Simulation summary

| formula | symmetry | functional | remark | result |
|---|---|---|---|---|
| Hf2SnS5Se | P3m1 | PET-OMat-S+D3(BJ) (machine-learned potential) | without LO-TO splitting | ω_max(Γ) 356 cm⁻¹ |
| HgPdBr₆ | C2/m | r2SCAN+rVV10 | - | shortest Pd–Br distance 2.49 Å; shortest Hg–Br distance 2.73 Å |